Task: estimate the AM05 result for tetragonal strontium hafnium oxide.
Answer: volume of the conventional unit cell 272.1 Å³ and number of formula units Z 4

Q: What does HSEsol+SOC give for cubic TaZrCa₂O₆ (space group Fm3̄m)?
A: The volume of the conventional unit cell (40 atoms) is 519.3 Å³.

Q: What does WC give for wurtzite zinc monoselenide?
A: The volume of the conventional unit cell is 91.90 Å³ and the number of atoms in the cell is 4.

Q: What does DFT (PBEsol) give for Ti2MoCo (space group Fm-3m)?
A: The volume of the conventional unit cell (16 atoms) is 221.5 Å³.

Task: estimate the DFT-LDA result for rhombohedral ordered HgS₀.₈Se₀.₂ (space group R3m).
Answer: volume of the conventional unit cell (hexagonal axes) 763.1 Å³, number of atoms in the cell 30 and volume per atom 25.44 Å³

Q: What does DFT (PBE) give for Si2Sb2O (space group I4/mmm)?
A: The volume of the conventional unit cell (Z = 2) is 273.8 Å³.

Q: What does HSE06 hybrid DFT give for Li2HfN2 (space group P-3m1)?
A: The volume of the conventional unit cell is 49.25 Å³ and the number of atoms in the cell is 5.

Task: estimate the r2SCAN meta-GGA result for orthorhombic TiHf₂N₂ (space group Immm).
Answer: volume of the conventional unit cell (Z = 2) 129.8 Å³ and volume per atom 12.98 Å³

Task: estimate the PBE+D3(BJ) result for trigonal hafnium(IV) telluride (space group P3̄m1).
Answer: volume of the conventional unit cell (Z = 1) 85.24 Å³ and volume per atom 28.41 Å³

Task: estimate the r²SCAN+rVV10 result for monoclinic In₂TeSe₄ (space group C2).
Answer: volume of the conventional unit cell (14 atoms) 404.5 Å³

Q: What does r2SCAN meta-GGA give for monoclinic Na₂Y₃Te₄O₁₂Cl₃ (space group C2/c)?
A: The volume of the conventional unit cell is 1582 Å³, the number of formula units Z is 4 and the volume per atom is 16.48 Å³.

Task: estimate the r2SCAN meta-GGA result for tetragonal Sr₄Sb₂O (space group I4mm).
Answer: volume of the conventional unit cell 431.6 Å³ and number of formula units Z 2

Task: estimate the r²SCAN+U result for Al3BO6 (space group Pmn21).
Answer: volume of the conventional unit cell (20 atoms) 167.2 Å³ and volume per atom 8.360 Å³

Task: estimate the DFT (PBEsol) result for cubic Eu₃LaPo₄ (space group Pm3̄m).
Answer: volume of the conventional unit cell (8 atoms) 280.6 Å³

Q: What does rVV10 give for tetragonal titanium nitride iodide (space group P4/nmm)?
A: The volume of the conventional unit cell is 120.6 Å³ and the number of formula units Z is 2.

Q: What does DFT (PBEsol) give for orthorhombic Pt₃Ru₅ (space group Amm2)?
A: The volume of the conventional unit cell is 223.3 Å³, the number of atoms in the cell is 16 and the volume per atom is 13.95 Å³.

Task: estimate the r2SCAN meta-GGA result for tetragonal Al₄Au₃Os₂Co (space group P4/nmm).
Answer: volume of the conventional unit cell (20 atoms) 286.4 Å³

Q: What does r²SCAN+U give for triclinic FeMnLi₂O₄ (space group P1̄)?
A: The volume of the conventional unit cell (16 atoms) is 143.5 Å³.

Task: estimate the BEEF-vdW result for monoclinic NbTa₂N₃ (space group Cm).
Answer: volume of the conventional unit cell (Z = 2) 131.8 Å³

Q: What does DFT (PBEsol) give for Cu2HgSnTe4 (space group I-42m)?
A: The volume of the conventional unit cell (Z = 2) is 472.5 Å³.

Q: What does r²SCAN+rVV10 give for trigonal tellurium (space group P3₁21)?
A: The volume of the conventional unit cell is 102.8 Å³ and the number of atoms in the cell is 3.

Task: estimate the PET-MAD-S 1.6+D3(BJ) (machine-learned potential) result for monoclinic SnMgO₂ (space group Pm).
Answer: volume of the conventional unit cell (Z = 3) 189.5 Å³

Q: What does DFT (PBE) give for trigonal Al₂Li₁₃Si₃ (space group P3̄m1)?
A: The volume of the conventional unit cell (Z = 1) is 273.6 Å³.

Q: What does r2SCAN meta-GGA give for hexagonal Ta₂Zr (space group P6₃/mmc)?
A: The volume of the conventional unit cell is 240.6 Å³ and the number of formula units Z is 4.

Q: What does r²SCAN+U give for triclinic Mn₈KO₁₆ (space group P1)?
A: The volume of the conventional unit cell is 276.2 Å³ and the number of formula units Z is 1.

Task: estimate the r2SCAN meta-GGA result for monoclinic tristrontium tungstate (space group P2₁/c).
Answer: volume of the conventional unit cell 295.2 Å³ and number of atoms in the cell 20

Task: estimate the DFT (PBEsol) result for tetragonal Mn₃Ta₅ (space group P4/mmm).
Answer: volume of the conventional unit cell (Z = 1) 118.9 Å³

Task: estimate the r2SCAN meta-GGA result for orthorhombic ordered Sc₀.₅Al₀.₅N (space group Pna2₁).
Answer: volume of the conventional unit cell (16 atoms) 193.9 Å³

Q: What does revPBE give for MoN (space group P63/mmc)?
A: The volume of the conventional unit cell is 81.57 Å³ and the number of atoms in the cell is 8.

Q: What does r²SCAN+rVV10 give for monoclinic disodium trititanate (space group P2₁/m)?
A: The volume of the conventional unit cell (Z = 2) is 286.6 Å³.

Q: What does r2SCAN meta-GGA give for rhombohedral magnesium hafnate (space group R3̄)?
A: The volume of the conventional unit cell (hexagonal axes, 30 atoms) is 343.9 Å³ and the volume per atom is 11.46 Å³.

Task: estimate the r²SCAN+D4 result for trigonal Al₂Mg₂Se₅ (space group P3̄m1).
Answer: volume of the conventional unit cell (9 atoms) 208.2 Å³ and volume per atom 23.13 Å³